Simulation summary

We ran r2SCAN on ZnNi₃Nb₂ (Fmmm, orthorhombic) and found that its unscreened plasma energy of free electrons is 4.75 eV, its least unscreened plasma energy over polarisations is 3.92 eV, its lowest plasmon is 15.77 eV, its sunlight absorbed by an opaque piece is 37 %, its daylight through a 10 nm film is 13 % and its width of hyperbolic range is 0.00 eV. We ran r2SCAN on Sn₂Ga₃NiY₃ (P6̄2m, hexagonal) and found that its unscreened plasma energy of free electrons is 3.56 eV, its least unscreened plasma energy over polarisations is 3.33 eV, its lowest plasmon is 14.13 eV, its sunlight absorbed by an opaque piece is 46 %, its daylight through a 10 nm film is 19 % and its width of hyperbolic range is 0.00 eV. When Ag3HfS4 (P-43m) is calculated with r2SCAN+rVV10, the unscreened plasma energy of free electrons is 1.94 eV, the lowest plasmon is 0.87 eV, the width of clear window above plasmon is 0.38 eV, the sunlight absorbed by an opaque piece is 81 %, the daylight through a 10 nm film is 93 % and the mean interband ε2 from 800 to 2500 nm is 1.1. When NiRh5In6 (P2/m) is calculated with r2SCAN, the unscreened plasma energy of free electrons is 5.03 eV, the least unscreened plasma energy over polarisations is 4.29 eV, the lowest plasmon is 11.80 eV, the plasmonic quality −ε1/ε2 at 633 nm is 0.08, the sunlight absorbed by an opaque piece is 44 % and the daylight through a 10 nm film is 34 %. We ran r2SCAN on Au₂Ca₅ (C2/c, monoclinic) and found that its unscreened plasma energy of free electrons is 2.96 eV, its least unscreened plasma energy over polarisations is 2.84 eV, its lowest plasmon is 3.92 eV, its width of clear window above plasmon is 0.00 eV, its plasmonic quality −ε1/ε2 at 633 nm is 0.89 and its sunlight absorbed by an opaque piece is 31 %. We ran r2SCAN on Rh₂Ni₅V₂ (P1̄, triclinic) and found that its unscreened plasma energy of free electrons is 3.36 eV, its least unscreened plasma energy over polarisations is 2.61 eV, its lowest plasmon is 11.34 eV, its plasmonic quality −ε1/ε2 at 633 nm is 0.24, its sunlight absorbed by an opaque piece is 29 % and its daylight through a 10 nm film is 11 %. We ran r2SCAN on Ba3AgAl4 (Pmmn) and found that its unscreened plasma energy of free electrons is 2.09 eV, its least unscreened plasma energy over polarisations is 0.80 eV, its lowest plasmon is 9.85 eV, its sunlight absorbed by an opaque piece is 48 %, its daylight through a 10 nm film is 29 % and its width of hyperbolic range is 0.00 eV. We ran r2SCAN on SnZnAu₂ (P2₁/m, monoclinic) and found that its unscreened plasma energy of free electrons is 7.53 eV, its least unscreened plasma energy over polarisations is 6.82 eV, its lowest plasmon is 10.56 eV, its plasmonic quality −ε1/ε2 at 633 nm is 1.6, its sunlight absorbed by an opaque piece is 18 % and its daylight through a 10 nm film is 21 %.